compound; symmetry; method; result
Tl3SrCl5; No. 8; r2SCAN+rVV10; "volume of the unit cell 548.1 Å³; number of atoms in the cell 18; volume per atom 30.45 Å³"
Bi3SbP4S4; No. 1; PET-MAD-S 1.6+D3(BJ) (machine-learned potential); "volume of the conventional unit cell 321.9 Å³; number of formula units Z 1"
Ho2Ni3Ge; No. 166; r2SCAN; unit cell volume (hexagonal axes, Z = 3) 279.5 Å³
ScAl2; P6/mmm; PET-OMat-S (machine-learned potential); "unit-cell volume 55.13 Å³; number of atoms in the cell 3; volume per atom 18.38 Å³"
Y2Ag5F12; C2/m; r2SCAN; "unit cell volume 598.5 Å³; number of formula units Z 2"
boron phosphide; No. 194; PET-OMAD-S (machine-learned potential); "conventional cell volume 40.59 Å³; number of atoms in the cell 4"
carbon tetraiodide; No. 43; rev-vdW-DF2; unit cell volume (Z = 8) 1509 Å³
LuPtP; No. 187; r2SCAN+SOC; "cell volume 54.25 Å³; number of formula units Z 1"
Sc2InN3; No. 139; PET-OMAD-S (machine-learned potential); unit cell volume (12 atoms) 139.6 Å³
CuSc3O6; No. 73; r2SCAN; "unit cell volume 924.8 Å³; number of atoms in the cell 80"
rock-salt cadmium telluride; No. 225; RPBE; "volume of the conventional unit cell 242.1 Å³; number of formula units Z 4"
MgCdHg3S5; No. 160; r2SCAN; volume of the conventional unit cell (hexagonal axes, 30 atoms) 756.3 Å³